{"compound": "GaScSeTe2", "space_group": "P63/mmc", "method": "r²SCAN+rVV10", "total magnetic moment per formula unit [μB]": 0.00}
{"compound": "CdF6Mo", "space_group": "R-3", "method": "r²SCAN+U", "remark": "the magnetic order is undecided", "total spin moment [μB/formula unit]": 2.0}
{"compound": "CuLi3N2Sr", "space_group": "I41md", "method": "r2SCAN", "total spin moment per formula unit [μB]": 0.00}
{"compound": "PuBr3", "space_group": "C2/m", "method": "r²SCAN+rVV10", "magnetic moment per formula unit [μB]": 5.0}